r²SCAN+rVV10 with HSE06 band edges gives the Mo self-interstitial (Moᵢ) in 2H-MoSe₂ (P6₃/mmc, #194) (growth conditions giving the lowest defect formation energy) (remark: further charges may be stable; The perfect crystal gains by a distortion that a defect or a carrier set off in another calculation, so it is probably unstable at 0 K, and these numbers are for the undistorted form) a defect formation enthalpy with the Fermi energy at midgap of 2.76 eV.
r²SCAN+rVV10 with HSE06 band edges gives H at an interstitial site (Hᵢ) in BaLaAuTeSe₂ (Cmcm, #63) (growth conditions giving the lowest defect formation energy) a defect formation enthalpy with the Fermi energy at midgap of 1.76 eV.
r²SCAN with HSE06 band edges predicts that F on Te's site in Li8N2Te (I41md) (in the growth that favours it most) has a defect formation enthalpy with the Fermi energy at midgap of 1.21 eV.
r²SCAN with HSE06 band edges gives interstitial H in Cu3VSe4 (P-43m) (in the growth that favours it most) a defect formation enthalpy with the Fermi energy at midgap of 2.00 eV.
r²SCAN with HSE06 band edges gives F on O's site in Ba2MgSi2O7 (P-421m) (site 4e at 0.36 0.86 0.75, in the growth that favours it most) a defect formation enthalpy with the Fermi energy at midgap of 0.02 eV.
r²SCAN with HSE06 band edges predicts that H at an interstitial site (Hᵢ) in γ-TeO₂ (growth conditions giving the lowest defect formation energy) has a defect formation enthalpy with the Fermi energy at midgap of 0.48 eV.
r²SCAN with HSE06 band edges predicts that a La antisite on the Ag site (La_Ag) in La₃AgSiS₇ (P6₃, #173) (growth conditions giving the lowest defect formation energy) (remark: further charges may be stable) has a defect formation enthalpy with the Fermi energy at midgap of 1.62 eV.
r²SCAN with HSE06 band edges gives Cl on O's site in ZnSb2O6 (P42/mnm) (site 4f at 0.31 0.31 0, in the growth that favours it most) a defect formation enthalpy with the Fermi energy at midgap of 1.49 eV.
r²SCAN+rVV10 with HSE06 band edges gives a vacancy on the Ge sublattice (V_Ge) in ordered GeSe₀.₅S₀.₅ (P2₁/m, #11) (2e (0.11, 0.25, 0.37), under optimal growth conditions for forming this defect) a defect formation enthalpy with the Fermi energy at midgap of 0.29 eV.
r²SCAN with HSE06 band edges gives a Ge antisite on the B site (Ge_B) in CaGe(BO₃)₂ (R3̄, #148) (growth conditions giving the lowest defect formation energy) a defect formation enthalpy with the Fermi energy at midgap of 1.11 eV.
r²SCAN+rVV10 with HSE06 band edges gives Li substituting for Mg (Li_Mg) in struvite (NH₄MgPO₄·6H₂O) (atomic chemical potentials pinned by the products of host decomposition) (remark: further charges may be stable) a defect formation enthalpy with the Fermi energy at midgap of 0.87 eV.
r²SCAN+rVV10 with HSE06 band edges predicts that Mg substituting for Al (Mg_Al) in ordered AgIn₀.₅Al₀.₅Se₂ (I4̄, #82) (growth conditions giving the lowest defect formation energy) has a defect formation enthalpy with the Fermi energy at midgap of 0.50 eV.
r²SCAN with HSE06 band edges gives F substituting for S (F_S) in ordered ZnSe₀.₂₅S₀.₇₅ (P4̄3m, #215) (growth conditions giving the lowest defect formation energy) a defect formation enthalpy with the Fermi energy at midgap of 0.89 eV.
r²SCAN with HSE06 band edges gives the H self-interstitial (Hᵢ) in Na₂PtH₆ (Fm3̄m, #225) (atomic chemical potentials pinned by the products of host decomposition) a defect formation enthalpy with the Fermi energy at midgap of 1.21 eV.
r²SCAN with HSE06 band edges gives H at an interstitial site (Hᵢ) in In₂SnO₅ (Cmcm, #63) (growth conditions giving the lowest defect formation energy) a defect formation enthalpy with the Fermi energy at midgap of -0.84 eV.
r²SCAN with HSE06 band edges predicts that Al on Zn's site in ZnWO3F2 (Cmcm) (in the growth that favours it most) (remark: further charges may be stable) has a defect formation enthalpy with the Fermi energy at midgap of -0.77 eV.
r²SCAN+rVV10 with HSE06 band edges predicts that Cl substituting for O (Cl_O) in ZrOTe (P4/nmm, #129) (growth conditions giving the lowest defect formation energy) (remark: further charges may be stable) has a defect formation enthalpy with the Fermi energy at midgap of 2.50 eV.
r²SCAN with HSE06 band edges gives F substituting for O (F_O) in Ca₃Zn₃Te₂O₁₂ garnet (growth conditions giving the lowest defect formation energy) (remark: further charges may be stable) a defect formation enthalpy with the Fermi energy at midgap of 0.42 eV.
r²SCAN+rVV10 with HSE06 band edges predicts that a vacancy on the In sublattice (V_In) in ordered In₀.₅Al₀.₅Sb (P4̄m2, #115) (growth conditions giving the lowest defect formation energy) has a defect formation enthalpy with the Fermi energy at midgap of 1.87 eV.
r²SCAN+rVV10 with HSE06 band edges gives a vacancy on the N sublattice (V_N) in C₆H₇N₃O₃ (P2₁2₁2₁, #19) (4a site (0.19, 0.93, 0.87), in equilibrium with the host's decomposition products) (remark: Its formation energy is below zero at every Fermi level, so either the crystal takes up this defect in bulk, or a competing phase that would limit it isn't listed) a defect formation enthalpy with the Fermi energy at midgap of -1.54 eV.
r²SCAN+rVV10 with HSE06 band edges gives interstitial H in PtS2 (R-3m) (in the growth that favours it most) a defect formation enthalpy with the Fermi energy at midgap of 1.11 eV.
r²SCAN+rVV10 with HSE06 band edges gives interstitial H in Tb2SiCl2 (P-3m1) (in the growth that favours it most) a defect formation enthalpy with the Fermi energy at midgap of 0.98 eV.
r²SCAN with HSE06 band edges predicts that H at an interstitial site (Hᵢ) in SrCuSbOSe₂ (P2₁/m, #11) (growth conditions giving the lowest defect formation energy) (remark: further charges may be stable) has a defect formation enthalpy with the Fermi energy at midgap of 1.49 eV.
r²SCAN+rVV10 with HSE06 band edges gives Al substituting for Be (Al_Be) in ZnBeTe₂ (Pmn2₁, #31) (growth conditions giving the lowest defect formation energy) a defect formation enthalpy with the Fermi energy at midgap of 0.63 eV.